DFT results

At the DFT-r2SCAN level, Cs3Ag2CuF9 in P-3m1 shows a silver site moment of -0.16 μB and a copper site moment of 1.03 μB.

At the DFT-r2SCAN level, Ag<sub>3</sub>Y<sub>2</sub> in I4/mmm shows an elastic modulus c<sub>11</sub> of 95.9 GPa, an elastic modulus c<sub>12</sub> of 69.3 GPa, an elastic modulus c<sub>13</sub> of 63.9 GPa, an elastic modulus c<sub>33</sub> of 106 GPa, an elastic modulus c<sub>44</sub> of 34.9 GPa and an elastic modulus c<sub>66</sub> of 46.9 GPa.